Calculated properties

Calculations on Mg₃Nb₂O₈ (110) [Cmce, No. 64] (O-terminated, with a half layer of O and MgNbO beneath, from the bulk band edges) with HSE yield a surface ionization energy of 9.2 eV. With r2SCAN+rVV10, we obtain for RhVTe₄ [P2/m, No. 10] a net moment of 0.0 μB per atom. With r2SCAN+rVV10, we obtain for AuSiTe [C2/m, No. 12] a states at the Fermi level of 0.29 per eV per atom. With r²SCAN, we obtain for Zr₂VS₄ [C2/m, No. 12] a resistivity times mean free path along worst axis of 56.9 ×10⁻¹⁶ Ω m². With strained cells' stresses (r2SCAN), we obtain for stannite Cu2CdSiTe4 [I-42m] (temperature: 900, bands: hse06, carriers: electrons, doping: 19) a longitudinal modulus, as AMSET was given it of 85 GPa. With r²SCAN, we obtain for the InAs(100)–RuO₂ interface an interface energy of -0.82 J/m². Calculations on Ni₂Fe₃Nb(PO₄)₆ [R3, No. 146] with r2SCAN+U yield an energy above hull of 26 meV/atom and a density of 3.61 g/cm³. With PBEsol+DMFT, we obtain for barium iron tantalate [P4/mmm, No. 123] (fixed Sr₂FeTaO₆ cell) a largest lasting moment of a d shell in the paramagnet of 4.565 μB and a largest instantaneous moment of a d shell of 4.610 μB. Calculations on NiAs-type platinum monobismuthide with r²SCAN yield a states at the Fermi level of 0.44 per eV per atom. Calculations on Ba₆Sr₄V₆O₂₅ (101̄1) [P3, No. 143] with r²SCAN yield a surface energy of 0.7 J/m². Calculations on Ba₂CaPt₄Bi₃ [P4̄m2, No. 115] with r2SCAN+rVV10 yield a reflectance (450 nm) of 41 %, a reflectance (550 nm) of 46 %, a reflectance (633 nm) of 53 % and a reflectance (650 nm) of 54 %. With HSE, we obtain for Bi3ScSe6 [P21/m] a calculated least direct gap of 1.43 eV, a calculated band gap with spin-orbit coupling of 0.55 eV and a calculated least direct gap with spin-orbit coupling of 0.79 eV.